Computed values

* Ca3Al2Si3O12 in Ia-3d, Li on Ca's site: r2SCAN with HSE06 band edges (remark: further charges may be stable) acceptor ionization energy (0/−) 1.76 eV, transition level ε(0/−) measured down from the CBM 5.31 eV
* Cu2InGaO4 in P-3m1, In vacancy: HSE06 transition level ε(2−/3−) measured from the VBM 1.09 eV, transition level ε(2−/3−) measured down from the CBM 0.78 eV
* La3CuSiSe7 in P6_3, no. 173, La-site Zr: DD-RSH-CAM transition level ε(+/0) measured from the VBM 1.79 eV, donor ionization energy (+/0) 0.69 eV
* amorphous LaAlO3, Zr on La's site, mean over sites: HSE06 (remark: this method failed its lab check; a learned potential made the glass) transition level ε(+/0) measured from the VBM 4.48 eV, donor ionization energy (+/0) 0.79 eV, acceptor ionization energy (0/−) 4.78 eV, transition level ε(0/−) measured down from the CBM 0.49 eV, transition level ε(+/−) measured from the VBM 4.63 eV, transition level ε(+/−) measured down from the CBM 0.64 eV
* ruthenium ditelluride (RuTe2) in Pa-3, no. 205, Te-site I: r2SCAN with HSE06 band edges transition level ε(+/0) measured from the VBM 0.73 eV, donor ionization energy (+/0) 0.01 eV
* KCu4AsS4 in P2_1, no. 4, Cu-on-K antisite defect: r2SCAN with HSE06 band edges (remark: further charges may be stable) transition level ε(0/2−) measured from the VBM 1.71 eV, transition level ε(0/2−) measured down from the CBM 0.54 eV
* MgAl2SiN4 in I-42m, no. 121, Mg vacancy: DD-RSH-CAM (remark: further charges may be stable) transition level ε(−/2−) measured from the VBM 2.96 eV, transition level ε(−/2−) measured down from the CBM 2.53 eV
* CsTmZnTe3 in Cmcm, no. 63, Cs-on-Tm antisite defect: r2SCAN+rVV10 with HSE06 band edges (remark: further charges may be stable; 4f levels left out) transition level ε(−/2−) measured from the VBM 0.77 eV, transition level ε(−/2−) measured down from the CBM 1.31 eV
* wurtzite ZnTe in P63mc, interstitial Te: r2SCAN+rVV10 with HSE06 band edges transition level ε(+/0) measured from the VBM 0.35 eV, donor ionization energy (+/0) 1.99 eV, transition level ε(0/2−) measured from the VBM 2.12 eV, transition level ε(0/2−) measured down from the CBM 0.22 eV
* 4H-SiC in P63mc, O on C's site next to P on Si's site: HSE06 transition level ε(3+/2+) measured from the VBM 0.24 eV, transition level ε(3+/2+) measured down from the CBM 2.90 eV, transition level ε(2+/+) measured from the VBM 0.94 eV, transition level ε(2+/+) measured down from the CBM 2.21 eV
* polar orthorhombic hafnia in Pca2_1, no. 29, Hf-site Rh: DD-RSH-CAM (remark: further charges may be stable) transition level ε(3+/+) measured from the VBM 1.15 eV, transition level ε(3+/+) measured down from the CBM 6.03 eV, transition level ε(+/0) measured from the VBM 1.68 eV, donor ionization energy (+/0) 5.51 eV, acceptor ionization energy (0/−) 2.23 eV, transition level ε(0/−) measured down from the CBM 4.96 eV
* Hf3GeO8 in P-43m, interstitial H: r2SCAN with HSE06 band edges transition level ε(+/−) measured from the VBM 4.23 eV, transition level ε(+/−) measured down from the CBM 1.88 eV